formula	space group	theory	formation energy from the elements [eV atom⁻¹]
monoclinic Y₄CuSeS₂	P2/m	r²SCAN	-1.68